## Pt2MnAsF3 (Pc)
r2SCAN+rVV10 results
cell volume: 622.4 Å³
number of atoms in the cell: 42
volume per atom: 14.82 Å³

## VScYAsO8 (I-4m2)
mBEEF results
cell volume: 304.2 Å³
number of formula units Z: 2
volume per atom: 12.67 Å³

## FeCa2O3Br (P4/nmm)
rVV10 results
remark: not the ground state
cell volume: 219.6 Å³
number of formula units Z: 2

## Ga5InP5Sb (P3m1)
LDA results
cell volume (Z = 1): 261.0 Å³
volume per atom: 21.75 Å³

## CuTiSi (Pnma)
r2SCAN results
cell volume: 163.1 Å³
number of atoms in the cell: 12

## Mn2FeO2(AsO4) (P-1)
r2SCAN+U results
cell volume (20 atoms): 239.6 Å³
volume per atom: 11.98 Å³

## TlCuF4 (R-3m)
PBE results
cell volume (hexagonal axes, Z = 3): 249.0 Å³
volume per atom: 13.83 Å³

## ordered Mg0.75Hg0.25Sb2 (C222)
r2SCAN+rVV10 results
cell volume (24 atoms): 745.0 Å³